DFT results

r2SCAN+U predicts that BaSr₇Mn₂Ti₆O₂₄ (space group Amm2, No. 38) has a convex hull distance ΔE_hull of 15 meV/atom and a crystal density of 5.38 g/cm3.

r2SCAN+rVV10 gives RbTlHgTe₂ (space group P2/c, No. 13) a convex hull distance ΔE_hull of 61 meV/atom, a cohesive energy (E_coh) of 2.32 eV atom⁻¹, a crystal density of 6.51 g/cm3 and a SOC-corrected formation energy of -0.526 eV atom⁻¹.